Ba2PdAu3Sn4 (P-4m2)
functional: r²SCAN
resistivity–mean free path product along the worst axis: 34.5 ×10⁻¹⁶ Ω m²

Sn5TeSe5 (C2/m)
functional: r2SCAN+rVV10
resistivity–mean free path product along the worst axis: 42.4 ×10⁻¹⁶ Ω m²

Ti2W3As4 (Cm)
functional: r²SCAN
resistivity–mean free path product along the worst axis: 44.1 ×10⁻¹⁶ Ω m²

LaMg3Ag4 (R-3m)
functional: r²SCAN
resistivity–mean free path product along the worst axis: 15.7 ×10⁻¹⁶ Ω m²

CaIr2Al5 (Immm)
functional: r²SCAN
resistivity–mean free path product along the worst axis: 20.2 ×10⁻¹⁶ Ω m²

La2Ir5Si4 (Fmmm)
functional: r²SCAN
resistivity–mean free path product along the worst axis: 32.4 ×10⁻¹⁶ Ω m²

La2NiPd3Ga2 (P3m1)
functional: r²SCAN
resistivity–mean free path product along the worst axis: 22.8 ×10⁻¹⁶ Ω m²

Au4SnSb3 (Imm2)
functional: r²SCAN
resistivity–mean free path product along the worst axis: 15.4 ×10⁻¹⁶ Ω m²

Li4RhH6 (R-3c)
functional: r²SCAN
resistivity–mean free path product along the worst axis: 21.2 ×10⁻¹⁶ Ω m²

BaIr2GaGe (I4mm)
functional: r²SCAN
resistivity–mean free path product along the worst axis: 30.9 ×10⁻¹⁶ Ω m²

ZrCo2RuB (P4/mmm)
functional: r²SCAN
resistivity–mean free path product along the worst axis: 29.5 ×10⁻¹⁶ Ω m²

MnFePt3 (C2/c)
functional: r²SCAN
resistivity–mean free path product along the worst axis: 20.6 ×10⁻¹⁶ Ω m²

YMg2Ga3 (P-3m1)
functional: r²SCAN
resistivity–mean free path product along the worst axis: 11.9 ×10⁻¹⁶ Ω m²

TiMnSi4 (P2)
functional: r²SCAN
resistivity–mean free path product along the worst axis: 51.8 ×10⁻¹⁶ Ω m²

dhcp copper
functional: r²SCAN
resistivity–mean free path product along the worst axis: 6.88 ×10⁻¹⁶ Ω m²

MgHfPt4Zn2 (P4/mmm)
functional: r²SCAN
resistivity–mean free path product along the worst axis: 41.6 ×10⁻¹⁶ Ω m²